Simulation summary

Formula; Space group; Method; r2SCAN ratio of the top to the bottom of the first phonon gap (1 if gapless); Zero-point energy EZP from r2SCAN phonons [meV atom⁻¹]; Entropy of lattice vibrations at 298 K at the r2SCAN level [J/(mol K)]
Li2NbSe2Br; P63/mmc; r²SCAN+rVV10, harmonic; 1; 37.0; 177.0